compound, space group, theory, result
Hg2Ni2SF6, "Fd-3m, No. 227", r2SCAN+U, largest local spin moment inside an integration sphere 1.76 Bohr magnetons; average spin splitting within 1 eV below the valence band maximum 0.040 eV; average spin splitting in the lowest 1 eV of unoccupied states 0.001 eV; energy by which the best altermagnetic configuration is favored over the best non-altermagnetic one 0.3 meV per magnetic atom
TiPtZn, "P6_3/mmc, No. 194", r²SCAN, largest local spin moment inside an integration sphere 0.39 Bohr magnetons
SrTi2Sb2O, "P4/mmm, No. 123", r²SCAN, largest local spin moment inside an integration sphere 0.47 Bohr magnetons
Y8InAl2, "Immm, No. 71", r²SCAN, largest local spin moment inside an integration sphere 0.40 Bohr magnetons
Sr3Mn2PuO9, "P-3m1, No. 164", r2SCAN+U, largest local spin moment inside an integration sphere 3.30 Bohr magnetons
Fr2U2S5, "Cmce, No. 64", r2SCAN+rVV10, largest local spin moment inside an integration sphere 1.87 Bohr magnetons
rubidium copper trichloride (RbCuCl3), "C2/c, No. 15", r2SCAN+U+rVV10, largest local spin moment inside an integration sphere 0.59 Bohr magnetons; energy by which the best altermagnetic configuration is favored over the best non-altermagnetic one -6.7 meV per magnetic atom
Tl2SrPuS4, P2/m, r2SCAN+rVV10, largest local spin moment inside an integration sphere 4.08 Bohr magnetons